First-principles data

Th2(CN2)N2 in P-1 by PBEsol, harmonic => upper bound over lower bound of the lowest phononic bandgap from DFT-PBEsol (taken as 1 without a gap) 1.07, ZPE (PBEsol) 80.3 meV atom⁻¹, vibrational contribution to the entropy at T = 298 K from DFT-PBEsol 150.5 J/(mol K)
YGeB in I41md, #109, element: Ge by PBEsol, harmonic => upper bound over lower bound of the lowest phononic bandgap from DFT-PBEsol (taken as 1 without a gap) 1.3, ZPE (PBEsol) 50.9 meV atom⁻¹, vibrational contribution to the entropy at T = 298 K from DFT-PBEsol 70.2 J/(mol K), normalized first moment of the Ge partial phonon DOS (PBEsol) 204 cm-1, PBEsol average force constant of germanium 206 N/m, PBEsol rms displacement of Ge along one axis at 0 K 0.0361 Å
CsZnSb in P63/mmc, element: Cs by PBEsol, harmonic => upper bound over lower bound of the lowest phononic bandgap from DFT-PBEsol (taken as 1 without a gap) 1.2, ZPE (PBEsol) 17.4 meV atom⁻¹, vibrational contribution to the entropy at T = 298 K from DFT-PBEsol 148.8 J/(mol K), normalized first moment of the Cs partial phonon DOS (PBEsol) 51 cm-1, PBEsol average force constant of cesium 21 N/m, PBEsol rms displacement of Cs along one axis at 0 K 0.052 Å
CsAg2F7 in C2/c by PBEsol, harmonic => upper bound over lower bound of the lowest phononic bandgap from DFT-PBEsol (taken as 1 without a gap) 1.09, ZPE (PBEsol) 42.9 meV atom⁻¹, vibrational contribution to the entropy at T = 298 K from DFT-PBEsol 340 J/(mol K)